DFT results

Crystal  Space group  Theory  Remark  Result
SbAs  R3m, #160  LAK  it relaxed far from the starting structure  cell volume (hexagonal axes, Z = 3) 205.5 Å³
cubic PbTiO3  -  r²SCAN  -  cell volume V (Z = 1) 60.95 Å³
Ti2Fe4Al3  P-3m1, #164  r²SCAN  -  volume of the unit cell (Z = 1) 113.1 Å³
TiTaSi4  F222, #22  LDA  -  conventional cell volume 330.6 Å³; number of formula units Z 4
Ti6FeSi2  P-62m  r²SCAN  -  cell volume 136.4 Å³; number of formula units Z 1
LiRh2Ga  Fm-3m, #225  r²SCAN  -  volume of the conventional unit cell (16 atoms) 204.3 Å³
Cs2PtH2  I4/mmm, #139  vdW-DF2  -  cell volume 286.6 Å³; number of formula units Z 2
BeHgCdTe3  Imm2, #44  BLYP  -  unit-cell volume 403.7 Å³; number of formula units Z 2; volume per atom 33.65 Å³
InI  Cmcm  r²SCAN+rVV10  -  unit cell volume (8 atoms) 288.0 Å³
PbSi5C2Ge4  Cm, #8  PET-OMat-S (machine-learned potential)  -  volume of the conventional unit cell (Z = 2) 456.4 Å³
CsRbCd2P2  P-3m1, #164  r²SCAN  -  volume of the conventional unit cell 188.6 Å³; number of atoms in the cell 6; volume per atom 31.43 Å³
MoPt  Pmma, #51  r²SCAN  -  unit cell volume 60.68 Å³; number of formula units Z 2
Cd2SeTe  P-4m2  PBEsol+D3(BJ)  -  cell volume 119.0 Å³; number of formula units Z 1; volume per atom 29.74 Å³
Al6P2AsSb3  P3m1, #156  PET-OMat-S (machine-learned potential)  -  unit cell volume 309.3 Å³; number of formula units Z 1
La2Sc2O  P-3m1, #164  r²SCAN  -  volume of the unit cell (5 atoms) 115.6 Å³
Sc2CuC2  C2/m, #12  MACE-MPA-0 (machine-learned potential)  -  unit cell volume 265.1 Å³; number of atoms in the cell 20
Si2CGe  Pmn21, #31  GGA-PBE  -  cell volume V 120.2 Å³; number of formula units Z 2
Bi2HfO4Se  P4/mmm, #123  r²SCAN+rVV10  -  volume of the unit cell (8 atoms) 121.7 Å³
YInV2O8  I-4m2, #119  PET-MAD-S 1.6 (machine-learned potential)  -  unit cell volume (24 atoms) 306.2 Å³
PtAg5  Cmmm  N12  -  cell volume V 200.0 Å³; number of formula units Z 2
AlIn3Ga4N6Sb2  Pm, #6  GGA-PBEsol  -  cell volume (16 atoms) 258.7 Å³
AlB2-type ScB2  P6/mmm, #191  MACE-MPA-0 (machine-learned potential)  -  unit cell volume 30.07 Å³; number of atoms in the cell 3; volume per atom 10.02 Å³
Sc2HfB6  P6/mmm, #191  MACE-MPA-0 (machine-learned potential)  -  unit cell volume 89.89 Å³; number of atoms in the cell 9; volume per atom 9.987 Å³
Li2AcV2O6  Pmma, #51  r²SCAN  -  unit cell volume (Z = 2) 240.7 Å³; volume per atom 10.94 Å³